{"compound": "VWCr2", "space_group": "P4/mmm, No. 123", "method": "r2SCAN", "Drude plasma energy ħΩ_p [eV]": 5.96, "root-mean-square Fermi velocity [×10⁵ m/s]": 6.06, "product of electrical resistivity ρ and carrier mean free path λ [×10⁻¹⁶ Ω m²]": 9.32, "lowest Drude plasma frequency [eV]": 5.94, "Drude plasma energy (maximum over directions) [eV]": 6.01, "ρλ product along the best axis [×10⁻¹⁶ Ω m²]": 9.18}
{"compound": "La4Rh2Ag5", "space_group": "P2/m, No. 10", "method": "r2SCAN", "Drude plasma energy ħΩ_p [eV]": 2.48, "root-mean-square Fermi velocity [×10⁵ m/s]": 3.46, "product of electrical resistivity ρ and carrier mean free path λ [×10⁻¹⁶ Ω m²]": 30.1, "lowest Drude plasma frequency [eV]": 2.09, "Drude plasma energy (maximum over directions) [eV]": 2.83, "ρλ product along the best axis [×10⁻¹⁶ Ω m²]": 24.5}
{"compound": "Y6MgIn", "space_group": "P4/mmm", "method": "r2SCAN", "Drude plasma energy ħΩ_p [eV]": 2.48, "root-mean-square Fermi velocity [×10⁵ m/s]": 2.77, "product of electrical resistivity ρ and carrier mean free path λ [×10⁻¹⁶ Ω m²]": 24.4, "lowest Drude plasma frequency [eV]": 2.20, "Drude plasma energy (maximum over directions) [eV]": 2.61, "ρλ product along the best axis [×10⁻¹⁶ Ω m²]": 22.0}
{"compound": "MoPd12Ga3", "space_group": "P4/mmm, No. 123", "method": "r2SCAN", "Drude plasma energy ħΩ_p [eV]": 2.93, "root-mean-square Fermi velocity [×10⁵ m/s]": 2.90, "product of electrical resistivity ρ and carrier mean free path λ [×10⁻¹⁶ Ω m²]": 18.6, "lowest Drude plasma frequency [eV]": 1.89, "Drude plasma energy (maximum over directions) [eV]": 3.33, "ρλ product along the best axis [×10⁻¹⁶ Ω m²]": 15.1}
{"compound": "NbWSi", "space_group": "Pnma", "method": "r2SCAN", "Drude plasma energy ħΩ_p [eV]": 4.01, "root-mean-square Fermi velocity [×10⁵ m/s]": 4.09, "product of electrical resistivity ρ and carrier mean free path λ [×10⁻¹⁶ Ω m²]": 13.5, "lowest Drude plasma frequency [eV]": 3.51, "Drude plasma energy (maximum over directions) [eV]": 4.73, "ρλ product along the best axis [×10⁻¹⁶ Ω m²]": 10.2}
{"compound": "Rh4PdBe5", "space_group": "P4/mmm, No. 123", "method": "r2SCAN", "Drude plasma energy ħΩ_p [eV]": 7.19, "root-mean-square Fermi velocity [×10⁵ m/s]": 7.11, "product of electrical resistivity ρ and carrier mean free path λ [×10⁻¹⁶ Ω m²]": 7.97, "lowest Drude plasma frequency [eV]": 6.07, "Drude plasma energy (maximum over directions) [eV]": 7.68, "ρλ product along the best axis [×10⁻¹⁶ Ω m²]": 6.82}
{"compound": "Gd2FeCoSi2", "space_group": "P-4m2, No. 115", "method": "r2SCAN", "Drude plasma energy ħΩ_p [eV]": 3.15, "root-mean-square Fermi velocity [×10⁵ m/s]": 3.16, "product of electrical resistivity ρ and carrier mean free path λ [×10⁻¹⁶ Ω m²]": 16.4, "lowest Drude plasma frequency [eV]": 2.48, "Drude plasma energy (maximum over directions) [eV]": 3.44, "ρλ product along the best axis [×10⁻¹⁶ Ω m²]": 14.0}
{"compound": "W2Ir2PtB5", "space_group": "Imm2, No. 44", "method": "r2SCAN", "Drude plasma energy ħΩ_p [eV]": 3.50, "root-mean-square Fermi velocity [×10⁵ m/s]": 3.85, "product of electrical resistivity ρ and carrier mean free path λ [×10⁻¹⁶ Ω m²]": 17.6, "lowest Drude plasma frequency [eV]": 2.41, "Drude plasma energy (maximum over directions) [eV]": 4.17, "ρλ product along the best axis [×10⁻¹⁶ Ω m²]": 13.7}
{"compound": "MgIn9Bi2", "space_group": "P4/mmm", "method": "r2SCAN", "Drude plasma energy ħΩ_p [eV]": 6.37, "root-mean-square Fermi velocity [×10⁵ m/s]": 9.44, "product of electrical resistivity ρ and carrier mean free path λ [×10⁻¹⁶ Ω m²]": 12.3, "lowest Drude plasma frequency [eV]": 5.51, "Drude plasma energy (maximum over directions) [eV]": 6.75, "ρλ product along the best axis [×10⁻¹⁶ Ω m²]": 11.2}
{"compound": "BaSr2Pt7B2", "space_group": "R-3m, No. 166", "method": "r2SCAN", "Drude plasma energy ħΩ_p [eV]": 3.06, "root-mean-square Fermi velocity [×10⁵ m/s]": 5.46, "product of electrical resistivity ρ and carrier mean free path λ [×10⁻¹⁶ Ω m²]": 30.0, "lowest Drude plasma frequency [eV]": 2.57, "Drude plasma energy (maximum over directions) [eV]": 3.85, "ρλ product along the best axis [×10⁻¹⁶ Ω m²]": 20.8}
{"compound": "Ni8Si", "space_group": "I4/mmm, No. 139", "method": "r2SCAN", "Drude plasma energy ħΩ_p [eV]": 5.37, "root-mean-square Fermi velocity [×10⁵ m/s]": 3.83, "product of electrical resistivity ρ and carrier mean free path λ [×10⁻¹⁶ Ω m²]": 7.54, "lowest Drude plasma frequency [eV]": 5.35, "Drude plasma energy (maximum over directions) [eV]": 5.43, "ρλ product along the best axis [×10⁻¹⁶ Ω m²]": 6.98}
{"compound": "Y6CO3N2", "space_group": "C2/m, No. 12", "method": "r2SCAN", "Drude plasma energy ħΩ_p [eV]": 4.88, "root-mean-square Fermi velocity [×10⁵ m/s]": 8.24, "product of electrical resistivity ρ and carrier mean free path λ [×10⁻¹⁶ Ω m²]": 17.3, "lowest Drude plasma frequency [eV]": 4.60, "Drude plasma energy (maximum over directions) [eV]": 5.05, "ρλ product along the best axis [×10⁻¹⁶ Ω m²]": 16.5}
{"compound": "PtAu2Ga6", "space_group": "Immm", "method": "r2SCAN", "Drude plasma energy ħΩ_p [eV]": 7.23, "root-mean-square Fermi velocity [×10⁵ m/s]": 9.65, "product of electrical resistivity ρ and carrier mean free path λ [×10⁻¹⁶ Ω m²]": 10.4, "lowest Drude plasma frequency [eV]": 7.06, "Drude plasma energy (maximum over directions) [eV]": 7.42, "ρλ product along the best axis [×10⁻¹⁶ Ω m²]": 9.87}
{"compound": "YAgZnGa2", "space_group": "I-4m2", "method": "r2SCAN", "Drude plasma energy ħΩ_p [eV]": 5.96, "root-mean-square Fermi velocity [×10⁵ m/s]": 8.84, "product of electrical resistivity ρ and carrier mean free path λ [×10⁻¹⁶ Ω m²]": 13.1, "lowest Drude plasma frequency [eV]": 5.42, "Drude plasma energy (maximum over directions) [eV]": 6.93, "ρλ product along the best axis [×10⁻¹⁶ Ω m²]": 9.68}
{"compound": "La2Zn3Ga4Al", "space_group": "P-4m2", "method": "r2SCAN", "Drude plasma energy ħΩ_p [eV]": 3.93, "root-mean-square Fermi velocity [×10⁵ m/s]": 6.69, "product of electrical resistivity ρ and carrier mean free path λ [×10⁻¹⁶ Ω m²]": 24.2, "lowest Drude plasma frequency [eV]": 2.37, "Drude plasma energy (maximum over directions) [eV]": 4.51, "ρλ product along the best axis [×10⁻¹⁶ Ω m²]": 19.5}
{"compound": "La5Ga2Ge5", "space_group": "C2/m", "method": "r2SCAN", "Drude plasma energy ħΩ_p [eV]": 2.02, "root-mean-square Fermi velocity [×10⁵ m/s]": 2.88, "product of electrical resistivity ρ and carrier mean free path λ [×10⁻¹⁶ Ω m²]": 37.6, "lowest Drude plasma frequency [eV]": 1.84, "Drude plasma energy (maximum over directions) [eV]": 2.30, "ρλ product along the best axis [×10⁻¹⁶ Ω m²]": 29.6}
{"compound": "Hf2AgZn16", "space_group": "R3m, No. 160", "method": "r2SCAN", "Drude plasma energy ħΩ_p [eV]": 4.03, "root-mean-square Fermi velocity [×10⁵ m/s]": 6.56, "product of electrical resistivity ρ and carrier mean free path λ [×10⁻¹⁶ Ω m²]": 20.8, "lowest Drude plasma frequency [eV]": 3.98, "Drude plasma energy (maximum over directions) [eV]": 4.12, "ρλ product along the best axis [×10⁻¹⁶ Ω m²]": 20.7}
{"compound": "FeNi2ZnC", "space_group": "P4/mmm", "method": "r2SCAN", "Drude plasma energy ħΩ_p [eV]": 2.67, "root-mean-square Fermi velocity [×10⁵ m/s]": 2.97, "product of electrical resistivity ρ and carrier mean free path λ [×10⁻¹⁶ Ω m²]": 21.3, "lowest Drude plasma frequency [eV]": 2.28, "Drude plasma energy (maximum over directions) [eV]": 3.33, "ρλ product along the best axis [×10⁻¹⁶ Ω m²]": 13.7}
{"compound": "Ba2Pt2Ga", "space_group": "C2/c, No. 15", "method": "r2SCAN", "Drude plasma energy ħΩ_p [eV]": 1.87, "root-mean-square Fermi velocity [×10⁵ m/s]": 4.16, "product of electrical resistivity ρ and carrier mean free path λ [×10⁻¹⁶ Ω m²]": 64.1, "lowest Drude plasma frequency [eV]": 1.46, "Drude plasma energy (maximum over directions) [eV]": 2.28, "ρλ product along the best axis [×10⁻¹⁶ Ω m²]": 45.0}
{"compound": "NdPdP", "space_group": "P6_3/mmc, No. 194", "method": "r2SCAN", "Drude plasma energy ħΩ_p [eV]": 2.73, "root-mean-square Fermi velocity [×10⁵ m/s]": 4.48, "product of electrical resistivity ρ and carrier mean free path λ [×10⁻¹⁶ Ω m²]": 34.5, "lowest Drude plasma frequency [eV]": 1.47, "Drude plasma energy (maximum over directions) [eV]": 3.18, "ρλ product along the best axis [×10⁻¹⁶ Ω m²]": 26.9}
{"compound": "Zr2Ni5Ir", "space_group": "Pbam, No. 55", "method": "r2SCAN", "Drude plasma energy ħΩ_p [eV]": 3.16, "root-mean-square Fermi velocity [×10⁵ m/s]": 3.04, "product of electrical resistivity ρ and carrier mean free path λ [×10⁻¹⁶ Ω m²]": 18.5, "lowest Drude plasma frequency [eV]": 2.82, "Drude plasma energy (maximum over directions) [eV]": 3.44, "ρλ product along the best axis [×10⁻¹⁶ Ω m²]": 15.9}
{"compound": "CaNiGe", "space_group": "P21/c", "method": "r2SCAN", "Drude plasma energy ħΩ_p [eV]": 2.54, "root-mean-square Fermi velocity [×10⁵ m/s]": 4.13, "product of electrical resistivity ρ and carrier mean free path λ [×10⁻¹⁶ Ω m²]": 33.1, "lowest Drude plasma frequency [eV]": 1.98, "Drude plasma energy (maximum over directions) [eV]": 2.92, "ρλ product along the best axis [×10⁻¹⁶ Ω m²]": 27.2}
{"compound": "NbNiRh", "space_group": "Amm2", "method": "r2SCAN", "Drude plasma energy ħΩ_p [eV]": 2.45, "root-mean-square Fermi velocity [×10⁵ m/s]": 2.56, "product of electrical resistivity ρ and carrier mean free path λ [×10⁻¹⁶ Ω m²]": 23.6, "lowest Drude plasma frequency [eV]": 1.85, "Drude plasma energy (maximum over directions) [eV]": 2.95, "ρλ product along the best axis [×10⁻¹⁶ Ω m²]": 17.2}
{"compound": "ordered YIn0.75Ga0.25", "space_group": "P4/mmm, No. 123", "method": "r2SCAN", "Drude plasma energy ħΩ_p [eV]": 3.56, "root-mean-square Fermi velocity [×10⁵ m/s]": 5.37, "product of electrical resistivity ρ and carrier mean free path λ [×10⁻¹⁶ Ω m²]": 24.1, "lowest Drude plasma frequency [eV]": 2.98, "Drude plasma energy (maximum over directions) [eV]": 3.82, "ρλ product along the best axis [×10⁻¹⁶ Ω m²]": 21.4}
{"compound": "HoTe3", "space_group": "Cmcm, No. 63", "method": "r2SCAN+rVV10", "Drude plasma energy ħΩ_p [eV]": 6.04, "root-mean-square Fermi velocity [×10⁵ m/s]": 14.8, "product of electrical resistivity ρ and carrier mean free path λ [×10⁻¹⁶ Ω m²]": 20.5, "lowest Drude plasma frequency [eV]": 0.60, "Drude plasma energy (maximum over directions) [eV]": 7.53, "ρλ product along the best axis [×10⁻¹⁶ Ω m²]": 13.3}
{"compound": "Zr3NiAl3Ge2", "space_group": "P-62m, No. 189", "method": "r2SCAN", "Drude plasma energy ħΩ_p [eV]": 2.65, "root-mean-square Fermi velocity [×10⁵ m/s]": 3.14, "product of electrical resistivity ρ and carrier mean free path λ [×10⁻¹⁶ Ω m²]": 24.2, "lowest Drude plasma frequency [eV]": 1.70, "Drude plasma energy (maximum over directions) [eV]": 3.02, "ρλ product along the best axis [×10⁻¹⁶ Ω m²]": 19.0}
{"compound": "Mg2ZnSn", "space_group": "P4/mmm, No. 123", "method": "r2SCAN", "Drude plasma energy ħΩ_p [eV]": 8.22, "root-mean-square Fermi velocity [×10⁵ m/s]": 12.8, "product of electrical resistivity ρ and carrier mean free path λ [×10⁻¹⁶ Ω m²]": 9.72, "lowest Drude plasma frequency [eV]": 7.78, "Drude plasma energy (maximum over directions) [eV]": 8.44, "ρλ product along the best axis [×10⁻¹⁶ Ω m²]": 9.48}
{"compound": "Sc2TaPd9", "space_group": "P4/mmm, No. 123", "method": "r2SCAN", "Drude plasma energy ħΩ_p [eV]": 3.32, "root-mean-square Fermi velocity [×10⁵ m/s]": 6.59, "product of electrical resistivity ρ and carrier mean free path λ [×10⁻¹⁶ Ω m²]": 31.1, "lowest Drude plasma frequency [eV]": 3.31, "Drude plasma energy (maximum over directions) [eV]": 3.33, "ρλ product along the best axis [×10⁻¹⁶ Ω m²]": 30.4}
{"compound": "Nd7Pt3", "space_group": "P63mc", "method": "r2SCAN", "Drude plasma energy ħΩ_p [eV]": 1.77, "root-mean-square Fermi velocity [×10⁵ m/s]": 1.87, "product of electrical resistivity ρ and carrier mean free path λ [×10⁻¹⁶ Ω m²]": 31.4, "lowest Drude plasma frequency [eV]": 1.69, "Drude plasma energy (maximum over directions) [eV]": 1.93, "ρλ product along the best axis [×10⁻¹⁶ Ω m²]": 25.5}
{"compound": "YPdPt4", "space_group": "F-43m", "method": "r2SCAN", "Drude plasma energy ħΩ_p [eV]": 4.06, "root-mean-square Fermi velocity [×10⁵ m/s]": 4.49, "product of electrical resistivity ρ and carrier mean free path λ [×10⁻¹⁶ Ω m²]": 14.9}
{"compound": "Dy2MgSi2", "space_group": "P4/mbm, No. 127", "method": "r2SCAN", "Drude plasma energy ħΩ_p [eV]": 2.74, "root-mean-square Fermi velocity [×10⁵ m/s]": 4.68, "product of electrical resistivity ρ and carrier mean free path λ [×10⁻¹⁶ Ω m²]": 32.1, "lowest Drude plasma frequency [eV]": 2.41, "Drude plasma energy (maximum over directions) [eV]": 3.29, "ρλ product along the best axis [×10⁻¹⁶ Ω m²]": 21.0}
{"compound": "CaCo3As2", "space_group": "C2/m, No. 12", "method": "r2SCAN", "Drude plasma energy ħΩ_p [eV]": 2.60, "root-mean-square Fermi velocity [×10⁵ m/s]": 2.85, "product of electrical resistivity ρ and carrier mean free path λ [×10⁻¹⁶ Ω m²]": 26.1, "lowest Drude plasma frequency [eV]": 1.85, "Drude plasma energy (maximum over directions) [eV]": 3.48, "ρλ product along the best axis [×10⁻¹⁶ Ω m²]": 15.9}